According to PET-OMat-S (machine-learned potential), hexagonal Pb5HgS6 [P-6m2, hexagonal] has a unit cell volume (12 atoms) of 383.9 Å³ and a volume per atom of 32.00 Å³.